First-principles data

At the r2SCAN+rVV10 level, WO2Cl2 in Pmc21 (remark: without LO-TO splitting) shows an ω_max(Γ) of 1002 cm^-1.